Calculated properties

YNi4As2 in P42/mnm, dilute Cu solute by r²SCAN (remark: it replaces Ni) => ΔH$_{sol}$ at saturation 0.31 eV, volume change ΔV 2.1 Å³ per solute atom
orthorhombic La$_{2}$Ni$_{2}$In in #55, dilute-limit Al incorporation by r²SCAN (remark: it replaces In) => ΔH$_{sol}$ at saturation 0.42 eV, volume change ΔV -4.8 Å³ per solute atom
tetragonal V$_{8}$N in #136, dilute substitutional scandium on the vanadium site by r²SCAN => ΔH$_{sol}$ at saturation 1.73 eV, volume change ΔV 7.3 Å³ per solute atom
hexagonal La$_{2}$Zn$_{6}$Ge$_{3}$ in #189, dilute-limit As incorporation by r²SCAN (remark: it replaces Ge) => ΔH$_{sol}$ at saturation 0.85 eV, volume change ΔV 0.8 Å³ per solute atom
hexagonal Ti$_{5}$Ge$_{3}$ in #193, dilute-limit La incorporation by r²SCAN (remark: it replaces Ti) => ΔH$_{sol}$ at saturation 2.11 eV, volume change ΔV 17.1 Å³ per solute atom
L21 ScPd$_{2}$Ga, dilute-limit Sn incorporation by r²SCAN (remark: it replaces Ga) => ΔH$_{sol}$ at saturation 0.07 eV, volume change ΔV 6.6 Å³ per solute atom
rock-salt ZrN in Fm-3m, dilute Mg solute on Zr's site by r²SCAN => ΔH$_{sol}$ at saturation 0.20 eV, volume change ΔV -2.7 Å³ per solute atom, binding energy E$_{b}$ of the most strongly bound adjacent solute–vacancy pair -0.10 eV
orthorhombic HfCrP in #62, dilute-limit La incorporation by r²SCAN (remark: it replaces Hf) => ΔH$_{sol}$ at saturation 2.70 eV, volume change ΔV 16.2 Å³ per solute atom
rock salt erbium phosphide, dilute-limit Mn incorporation by r²SCAN (remark: it replaces Er; 4f moments left out) => ΔH$_{sol}$ at saturation 1.47 eV, volume change ΔV -7.2 Å³ per solute atom, magnetic moment of the solute atom 4.2 μ_B
tetragonal diplatinum silicide, dilute-limit V incorporation by r²SCAN (remark: it replaces Si) => ΔH$_{sol}$ at saturation 0.89 eV, volume change ΔV 4.0 Å³ per solute atom, magnetic moment of the solute atom 1.2 μ_B
rhombohedral Sb$_{8}$Te$_{9}$ in #166, dilute-limit Mo incorporation by r2SCAN+rVV10 (remark: it replaces Sb) => ΔH$_{sol}$ at saturation 0.86 eV, volume change ΔV -9.5 Å³ per solute atom, magnetic moment of the solute atom 2.1 μ_B
MgAg2In in Fm-3m, dilute La solute by r²SCAN (remark: it replaces Mg) => ΔH$_{sol}$ at saturation 1.88 eV, volume change ΔV 25.1 Å³ per solute atom
hexagonal Sc$_{5}$Ge$_{3}$ in #193, dilute-limit Ir incorporation by r²SCAN (remark: it replaces Ge) => ΔH$_{sol}$ at saturation 0.45 eV, volume change ΔV -1.0 Å³ per solute atom
211 MAX phase vanadium aluminum carbide, dilute substitutional fluorine on the carbon site by r²SCAN => ΔH$_{sol}$ at saturation 4.11 eV, volume change ΔV 1.2 Å³ per solute atom
orthorhombic Sc$_{5}$Ge$_{4}$ in #62, dilute-limit Ga incorporation by r²SCAN (remark: it replaces Ge) => ΔH$_{sol}$ at saturation 0.43 eV, volume change ΔV 0.6 Å³ per solute atom
D019 WCo$_{3}$, dilute-limit Ba incorporation by r²SCAN (remark: it replaces W) => ΔH$_{sol}$ at saturation 5.44 eV, volume change ΔV 11.4 Å³ per solute atom